| Compound | Symmetry | Case | Theory | Result |
|---|---|---|---|---|
| SrPb | Cmcm | cell parameters taken from SrSn | DFT (LDA) | density of states within about 0.2 eV of the Fermi level 0.455 states/eV per atom |
| TiSiO4 | Cmmm | - | DFT (r2SCAN) | hole mass (harmonic mean over directions) 1.727 m_e |
| FeCoNi | P3m1 | (11-20) face, d_slab = 6.3 Å | PW91 | work function 4.0 eV |
| Mg14ZnGa | Amm2 | - | DFT-PBE | volume 22 Å³/atom |
| Ag5(PO4)Te | P4/nmm | - | the Wannier-Mott model (on r²SCAN's masses and permittivity) | radius of the exciton by the Wannier-Mott model 20.9 Å; binding energy of the exciton by the Wannier-Mott model 0.053 eV |
| D022 TiAl3 | I4/mmm | - | RPBE | volume 16 Å³/atom |
| Al4PN3 | - | 2D sheet | DFT (LDA) | ionization energy 5.0 eV |
| YGa2 | P6/mmm | - | DFT-PBEsol | elastic constant C13 45.71 GPa; elastic constant C33 97.78 GPa; elastic constant C44 62.70 GPa; Poisson's ratio (Hill average) 0.208; longitudinal speed of sound in a polycrystal 5.056 km/s; transverse speed of sound in a polycrystal 3.071 km/s |